DFT results

According to r²SCAN, ScRuSb (P-62m) has a Vzz at the Sc nucleus of -1.21 ×10²¹ V/m², a quadrupole asymmetry parameter for scandium of 0.64, a magnitude of e²qQ/h at the Sc site of 6.41 MHz, a max. NQR freq. (Sc) of 1.31 MHz, a Vzz at the Ru nucleus of -1.37 ×10²¹ V/m² and a quadrupole asymmetry parameter for ruthenium of 0.65.
At the r²SCAN level, ZnMn4S8 (F-43m) shows a Vzz at the Zn nucleus of 0.00 ×10²¹ V/m², a Vzz at the Mn nucleus of -0.16 ×10²¹ V/m², a quadrupole asymmetry parameter for manganese of 0.00, a magnitude of e²qQ/h at the Mn site of 1.30 MHz and a max. NQR freq. (Mn) of 0.389 MHz.
At the r²SCAN+U+rVV10 level, CsPbCrCl6 (P312) shows a Vzz at the Cs nucleus of -5.03 ×10²¹ V/m², a quadrupole asymmetry parameter for cesium of 0.00, a magnitude of e²qQ/h at the Cs site of 0.417 MHz, a max. NQR freq. (Cs) of 0.089 MHz, a Vzz at the Pb nucleus of 10.4 ×10²¹ V/m² and a quadrupole asymmetry parameter for lead of 0.01.
At the r²SCAN level, hexagonal PrZnSn (P63/mmc, No. 194) shows a Vzz at the Zn nucleus of 2.21 ×10²¹ V/m², a quadrupole asymmetry parameter for zinc of 0.00, a magnitude of e²qQ/h at the Zn site of 6.51 MHz, a max. NQR freq. (Zn) of 1.95 MHz, a Vzz at the Sn nucleus of -5.29 ×10²¹ V/m² and a quadrupole asymmetry parameter for tin of 0.00.
According to r²SCAN+rVV10, Ac2Ga2S (R-3m) has a Vzz at the Ac nucleus of 6.02 ×10²¹ V/m², a quadrupole asymmetry parameter for actinium of 0.00, a Vzz at the Ga nucleus of -1.82 ×10²¹ V/m², a quadrupole asymmetry parameter for gallium of 0.00, a magnitude of e²qQ/h at the Ga site of 7.53 MHz and a max. NQR freq. (Ga) of 3.76 MHz.
According to r²SCAN+U, schafarzikite-type NiSb2O4 has a Vzz at the Ni nucleus of 3.95 ×10²¹ V/m², a quadrupole asymmetry parameter for nickel of 0.05, a magnitude of e²qQ/h at the Ni site of 15.5 MHz, a max. NQR freq. (Ni) of 7.73 MHz, a Vzz at the Sb nucleus of -38.3 ×10²¹ V/m² and a quadrupole asymmetry parameter for antimony of 0.15.
At the r²SCAN level, orthorhombic CaLaCo (Cmcm, No. 63) shows a Vzz at the Ca nucleus of -0.41 ×10²¹ V/m², a quadrupole asymmetry parameter for calcium of 0.09, a magnitude of e²qQ/h at the Ca site of 0.402 MHz, a max. NQR freq. (Ca) of 0.086 MHz, a Vzz at the La nucleus of -3.06 ×10²¹ V/m² and a quadrupole asymmetry parameter for lanthanum of 0.12.
At the r²SCAN level, hexagonal Ba3Nb6Si4O26 (P-62m, No. 189) shows a Vzz at the Ba nucleus of 2.00 ×10²¹ V/m², a quadrupole asymmetry parameter for barium of 0.11, a magnitude of e²qQ/h at the Ba site of 11.4 MHz, a max. NQR freq. (Ba) of 5.73 MHz, a Vzz at the Nb nucleus of -6.56 ×10²¹ V/m² and a quadrupole asymmetry parameter for niobium of 0.05.
At the r²SCAN+rVV10 level, monoclinic PtH2Cl6 (C2/c, No. 15) shows a Vzz at the H nucleus of 2.27 ×10²¹ V/m², a quadrupole asymmetry parameter for hydrogen of 0.01, a magnitude of e²qQ/h at the H site of 0.157 MHz and a max. NQR freq. (H) of 0.118 MHz.
At the r²SCAN level, Ca5GaGe2 (I4/mcm) shows a Vzz at the Ga nucleus of -3.46 ×10²¹ V/m², a quadrupole asymmetry parameter for gallium of 0.00, a magnitude of e²qQ/h at the Ga site of 14.3 MHz, a max. NQR freq. (Ga) of 7.16 MHz, a Vzz at the Ge nucleus of 9.42 ×10²¹ V/m² and a quadrupole asymmetry parameter for germanium of 0.83.
According to r²SCAN+rVV10, RbInHfCl6 (P-31c) has a Vzz at the Cl nucleus of 6.97 ×10²¹ V/m², a quadrupole asymmetry parameter for chlorine of 0.37, a magnitude of e²qQ/h at the Cl site of 13.8 MHz and a max. NQR freq. (Cl) of 7.04 MHz.
According to r²SCAN+rVV10, In2GaBi2 (Ibam) has a Vzz at the In nucleus of -1.75 ×10²¹ V/m², a quadrupole asymmetry parameter for indium of 0.51, a magnitude of e²qQ/h at the In site of 32.7 MHz, a max. NQR freq. (In) of 5.32 MHz, a Vzz at the Ga nucleus of 3.44 ×10²¹ V/m² and a quadrupole asymmetry parameter for gallium of 0.88.
At the r²SCAN level, orthorhombic SrPbTi2O6 (Amm2, No. 38) shows a Vzz at the Ti nucleus of 2.21 ×10²¹ V/m², a quadrupole asymmetry parameter for titanium of 0.31, a magnitude of e²qQ/h at the Ti site of 13.2 MHz and a max. NQR freq. (Ti) of 2.80 MHz.
At the r²SCAN level, tetragonal ScHfIn2 (P4/mmm, No. 123) shows a Vzz at the Sc nucleus of 1.25 ×10²¹ V/m², a quadrupole asymmetry parameter for scandium of 0.00, a magnitude of e²qQ/h at the Sc site of 6.65 MHz, a max. NQR freq. (Sc) of 1.42 MHz, a Vzz at the Hf nucleus of 15.1 ×10²¹ V/m² and a quadrupole asymmetry parameter for hafnium of 0.00.
At the r²SCAN level, tetragonal Ti4Al5 (I4/mmm, No. 139) shows a Vzz at the Ti nucleus of 0.29 ×10²¹ V/m², a quadrupole asymmetry parameter for titanium of 0.44, a magnitude of e²qQ/h at the Ti site of 1.74 MHz and a max. NQR freq. (Ti) of 0.365 MHz.
According to r²SCAN, tetragonal Zr2MoGa (P4/mmm, No. 123) has a Vzz at the Zr nucleus of 2.30 ×10²¹ V/m², a quadrupole asymmetry parameter for zirconium of 0.00, a magnitude of e²qQ/h at the Zr site of 9.80 MHz, a max. NQR freq. (Zr) of 2.94 MHz, a Vzz at the Mo nucleus of 7.16 ×10²¹ V/m² and a quadrupole asymmetry parameter for molybdenum of 0.00.
According to r²SCAN, monoclinic TlYTe2O8 (C2/c, No. 15) has a Vzz at the Tl nucleus of -2.57 ×10²¹ V/m², a quadrupole asymmetry parameter for thallium of 0.36, a Vzz at the Y nucleus of 3.17 ×10²¹ V/m², a quadrupole asymmetry parameter for yttrium of 0.61, a Vzz at the Te nucleus of 12.8 ×10²¹ V/m² and a quadrupole asymmetry parameter for tellurium of 0.95.
At the r²SCAN level, rhombohedral Li2BaIn2Sn2 (R-3m, No. 166) shows a Vzz at the Li nucleus of -0.03 ×10²¹ V/m², a Vzz at the Ba nucleus of 2.63 ×10²¹ V/m², a quadrupole asymmetry parameter for barium of 0.00, a magnitude of e²qQ/h at the Ba site of 15.0 MHz, a max. NQR freq. (Ba) of 7.51 MHz and a Vzz at the In nucleus of -0.55 ×10²¹ V/m².
According to r²SCAN, tetragonal Ti5Nb2Au (I4/mmm, No. 139) has a Vzz at the Nb nucleus of 10.6 ×10²¹ V/m², a quadrupole asymmetry parameter for niobium of 0.03, a magnitude of e²qQ/h at the Nb site of 81.9 MHz and a max. NQR freq. (Nb) of 13.6 MHz.
According to r²SCAN, monoclinic Sc2W4Ge3C3 (C2/c, No. 15) has a Vzz at the Sc nucleus of -1.56 ×10²¹ V/m², a quadrupole asymmetry parameter for scandium of 0.58, a magnitude of e²qQ/h at the Sc site of 8.28 MHz and a max. NQR freq. (Sc) of 1.71 MHz.
At the r²SCAN level, BaBiTeO6 (P312) shows a Vzz at the Ba nucleus of -6.93 ×10²¹ V/m², a quadrupole asymmetry parameter for barium of 0.00, a magnitude of e²qQ/h at the Ba site of 39.5 MHz, a max. NQR freq. (Ba) of 19.8 MHz, a Vzz at the Bi nucleus of 15.7 ×10²¹ V/m² and a quadrupole asymmetry parameter for bismuth of 0.00.
At the r²SCAN level, rhombohedral Sc4MgAgAl2 (R-3m, No. 166) shows a Vzz at the Al nucleus of -0.01 ×10²¹ V/m².
According to r²SCAN+rVV10, monoclinic In2GaAlTe4 (C2, No. 5) has a Vzz at the Ga nucleus of -2.00 ×10²¹ V/m², a quadrupole asymmetry parameter for gallium of 0.53, a magnitude of e²qQ/h at the Ga site of 8.26 MHz, a max. NQR freq. (Ga) of 4.32 MHz, a Vzz at the Al nucleus of -0.81 ×10²¹ V/m² and a quadrupole asymmetry parameter for aluminum of 0.67.
According to r²SCAN+rVV10, monoclinic C2H10CdCl4N2 (ethylenediammonium tetrachlorocadmate) (P21/c, No. 14) has a Vzz at the C nucleus of 3.67 ×10²¹ V/m² and a quadrupole asymmetry parameter for carbon of 0.41.